With HSE, we obtain for the (11-1) surface of CuAlTeS (Cc) (ending in Cu over S, from the bulk band edges) a surface IP of 5.69 eV.
Calculations on the (1 1 1) surface plane of TeSe2 (C2/m, #12) (outermost layer half a plane of TeSe2, subsurface TeSe2, from the bulk band edges) with r2SCAN+rVV10 yield a surface IP of 5.03 eV.
Calculations on the (110) surface of CuGaSeS (Cc) (ending in Se over Ga, from the bulk band edges) with r²SCAN yield a surface IP of 5.16 eV.
With r²SCAN, we obtain for the (0 1 0) surface plane of Ga2SnO4 (gallium tin oxide) (Ama2, #40) (outermost layer 2 Ga, subsurface 3 O, from the bulk band edges) a surface IP of 6.40 eV.
Calculations on the (110) surface of C6H18N2O6S2Zn (C2/c) (ending in H over C, O (out of HO), H (out of HO), Zn and S, from the bulk band edges) with r2SCAN+rVV10 yield a surface IP of 6.36 eV.
With HSE, we obtain for the (1 1 0) surface plane of LaP2 (lanthanum diphosphide) (Cc, #9) (outermost layer half a plane of P, subsurface P and LaP, from the bulk band edges) a surface IP of 4.55 eV.
Calculations on the (11-1) surface of Zn2Si2As3P (C2) (ending in ZnSiAsP over SiAs, from the bulk band edges) with r²SCAN yield a surface IP of 5.31 eV.
Calculations on the (1 -1 0) surface plane of SnZnCu2Se3S (P1, #1) (outermost layer ZnSe, subsurface CuSe, from the bulk band edges) with HSE yield a surface IP of 6.14 eV.
With HSE, we obtain for the (110) surface of MgGa2SiN4 (I-42m) (ending in MgSiN2 over N, from the bulk band edges) a surface IP of 6.18 eV.
With GGA-PBEsol, we obtain for a (010) slab of Mg2BN2Br (about 10 Å thick, with Al for the outermost B) an IP of 5.03 eV.
With r²SCAN, we obtain for the (10-12) surface plane of SrMg2P2 (strontium magnesium phosphide) (P-3m1, #164) (outermost layer P, subsurface Mg, from the bulk band edges) a surface IP of 4.60 eV.
Calculations on the (10-10) surface plane of BaZnO2 (barium zincate) (P3121, #152) (outermost layer O, subsurface Ba, from the bulk band edges) with r²SCAN yield a surface IP of 4.48 eV.
With HLE17, we obtain for the (110) surface of Mn2As2O7 (C2/m) (5.2 Å film) (remark: not the ground state) a surface IP of 8.62 eV.
Calculations on the (1 1 0) surface plane of TlSmW2O8 (thallium samarium tungsten oxide) (C2/c, #15) with r2SCAN+rVV10 (remark: 4f levels left out) yield a surface IP of 6.99 eV.
With HSE, we obtain for the (110) surface of chalcopyrite ZnGeP2 (I-42d) (ending in ZnGeP2 over ZnGeP2, from the bulk band edges) a surface IP of 5.68 eV.
Calculations on the (1 0 1) surface plane of C14H28CoN2O12 (P-1, #2) (outermost layer H2N (out of H5NO2), subsurface 2 C (out of C2O), 2 C (out of C2H), 2 H (out of 3 H) and C, from the bulk band edges) with HSE yield a surface IP of 6.37 eV.
Calculations on the (10-10) surface of hexagonal Ga2S3 (P61) (ending in Ga over Ga3S6, from the bulk band edges) with HSE yield a surface IP of 6.49 eV.
Calculations on the (1 1 1) surface plane of Cu3GaAl2Se6 (copper gallium aluminum selenide) (C2, #5) (outermost layer 3 Cu, subsurface 3 Se, 3 Cu, 3 Se and 3 Al, from the bulk band edges) with HSE yield a surface IP of 5.73 eV.
Calculations on the (0 0 1) surface plane of Ga2Cu2TeSe3 (C2, #5) (outermost layer Cu, subsurface Te, from the bulk band edges) with HSE yield a surface IP of 5.36 eV.
Calculations on the (01-12) surface plane of rhombohedral boron carbide (outermost layer B, subsurface 2 B, from the bulk band edges) with HSE yield a surface IP of 5.91 eV.
With HSE, we obtain for the (1 1 0) surface plane of AgCd2InSe4 (silver cadmium indium selenide) (I-42m, #121) (outermost layer Cd2Se2, subsurface AgInSe2, from the bulk band edges) a surface IP of 6.16 eV.
With r²SCAN, we obtain for the (1 0 0) surface plane of Y2Sc2AlN5 (yttrium scandium aluminum nitride) (C2/m, #12) (14.1 Å film) a surface IP of 2.77 eV.
Calculations on the (1 1 0) surface plane of Ag2Sn3Se4 (silver tin selenide) (C2/m, #12) (outermost layer half a plane of Sn, subsurface Se, from the bulk band edges) with HSE yield a surface IP of 5.01 eV.
Calculations on the (1 1 1) surface plane of Ga2BaB2O7 (Cmcm, #63) (outermost layer half a plane of O, subsurface GaB, O, O, half a plane of O and BO, from the bulk band edges) with r²SCAN yield a surface IP of 7.77 eV.
Calculations on the (3 1 0) surface plane of InAl2N3 (indium aluminum nitride) (Cmc21, #36) (outermost layer InAlN2, subsurface Al, from the bulk band edges) with HSE yield a surface IP of 6.43 eV.
With HSE, we obtain for the (1 0 0) surface plane of Pb7SnTe8 (lead tin telluride) (Fm-3m, #225) (outermost layer Pb4Te4, subsurface Pb3SnTe4, from the bulk band edges) a surface IP of 4.24 eV.
Calculations on the (11-20) surface plane of Y2NiAs2 (yttrium nickel arsenide) (P63/mmc, #194) (8.1 Å film) with GGA-PBEsol yield a surface IP of 3.79 eV.
With HSE, we obtain for the (0 0 1) surface plane of Ca2GaMoO6 (calcium gallium molybdenum oxide) (P21/c, #14) (outermost layer Ca2O2, subsurface 2 O, from the bulk band edges) a surface IP of 3.24 eV.
With GAM, we obtain for the (110) surface of Cu2SiO3 (Cmc21) (4.7 Å film) a surface IP of 5.85 eV.
With GGA-PBEsol, we obtain for the (110) surface of Pb3SnSe3Te (P4mm) (9.4 Å film) a surface IP of 4.09 eV.
With r²SCAN, we obtain for the (0 0 1) surface plane of AgGaSe2O8 (C2/m, #12) a surface IP of 6.23 eV.
Calculations on the (0 0 1) surface plane of MoMnTeO6 (P21212, #18) (outermost layer 2 O, subsurface Mo, from the bulk band edges) with r2SCAN+U+rVV10 yield a surface IP of 7.26 eV.